Computed values

We ran DFT (r2SCAN) on NdRh6TlB2 in Fm-3m (remark: 4f moments left out; the magnetic order is undecided) and found that its maximum on-site magnetic moment is 0.20 μ_B, its saturation magnetization is 0.09 T, its Fermi-level spin polarization magnitude is 7 % and its energy gain of the FM state over the most stable alternative spin configuration is 2 meV per magnetic atom.